DFT results

monoclinic CdP4 (P2_1/c), Si_P center, at (0.4, 0.6, 0.1) on a 4e lattice site / DD-RSH-CAM / (0/-) defect level above the top of the valence band 0.00 eV / (0/-) defect level below the bottom of the conduction band 0.98 eV
TlAlGeS3 (P21/m), N on S's site, site 2e at 0.64 0.25 0.4 / r2SCAN with HSE06 band edges / (0/-) defect level above the top of the valence band 0.01 eV / (0/-) defect level below the bottom of the conduction band 1.10 eV
tetragonal BaZnPF (P4/nmm), C_P center / HSE06 (remark: further charges may be stable) / (0/-) defect level above the top of the valence band 0.64 eV / (0/-) defect level below the bottom of the conduction band 0.58 eV
Cu2CdSiSe4 (Pmn21), Si vacancy / r2SCAN with HSE06 band edges (remark: further charges may be stable) / (2+/+) defect level above the top of the valence band 0.27 eV / (2+/+) defect level below the bottom of the conduction band 1.30 eV